## CuSO4 (space group Pnma)
r²SCAN results
energy above hull: 0.0 meV/atom
cohesive energy: 4.25 eV/atom
density: 3.89 g/cm³
expt.: cohesive energy = 2385.2 kJ/mol, or 4.1201 eV per atom (298 K), density = 3.902 g/cm³ (chalcocyanite, synthetic, from X-ray cell)

## lanthanum beryllate (space group C2/c)
HSE06 results
calculated least direct gap: 5.72 eV
calculated band gap with spin-orbit coupling: 5.69 eV

## TlAcSe2O6 (space group R-3)
r²SCAN results
electron density of states mass: 2.3 m_e
effective density of conduction states at 300 K: 8.7e+19 per cm³
distance to the next conduction band: 0.40 eV
hole mass: 1.8 m_e
hole density of states mass: 1.8 m_e
effective density of valence states at 300 K: 5.8e+19 per cm³

## CoInSb (space group F-43m)
GGA-PBEsol results
density of states within about 0.2 eV of the Fermi level: 0.639 states/eV per atom
mean Fermi velocity: 4.928 10⁵ m/s
shear modulus (Hill average): 39.84 GPa
Young's modulus (Hill average): 106.2 GPa
elastic constant C11: 177.0 GPa
elastic constant C12: 70.74 GPa

## CaK2Cl4 (space group C2/m)
r²SCAN results
static dielectric constant: 6.2

## NbVO4 (space group Cmcm)
optB88-vdW results
remark: doubtful: it includes the strain energy of another functional's geometry
energy of mixing from VO2 and NbO2 in the Cmcm structure: -44.51 meV/atom

## PuBr3F (space group P1)
r2SCAN+rVV10 results
net magnetic moment: 0.80 μB/atom

## disilicon dinitride oxide (space group Cmc21), Fe_Si
r2SCAN with HSE06 band edges results
zero phonon line (electron capture at charge 0): 4.88 eV
relaxation energy (electron capture at charge 0): 0.80 eV
mean phonon energy (electron capture at charge 0): 104 meV
lower bound on the Huang Rhys factor (electron capture at charge 0): 7.7
classical barrier to nonradiative capture (electron capture at charge 0): 5.20 eV
emission peak if radiative (electron capture at charge 0): 4.08 eV